{"compound": "HfAu9", "space_group": "C2/m", "method": "r2SCAN", "interband ε2 (0.5 eV)": 68, "interband ε2 (0.75 eV)": 52, "interband ε2 (1 eV)": 45, "interband ε2 (1.25 eV)": 38, "interband ε2 (1.5 eV)": 33, "interband ε2 (2 eV)": 19}
{"compound": "YPdPtAu", "space_group": "Pmmm", "method": "r2SCAN", "interband ε2 (0.5 eV)": 8.2, "interband ε2 (0.75 eV)": 17, "interband ε2 (1 eV)": 25, "interband ε2 (1.25 eV)": 29, "interband ε2 (1.5 eV)": 36, "interband ε2 (2 eV)": 28}
{"compound": "WRh5Pt2", "space_group": "I4/mmm", "method": "r2SCAN", "interband ε2 (0.5 eV)": 170, "interband ε2 (0.75 eV)": 125, "interband ε2 (1 eV)": 83, "interband ε2 (1.25 eV)": 70, "interband ε2 (1.5 eV)": 61, "interband ε2 (2 eV)": 38}
{"compound": "Li2Pt3Sb2", "space_group": "R3m", "method": "r2SCAN", "interband ε2 (3 eV)": 9.5, "interband ε2 (5 eV)": 5.8}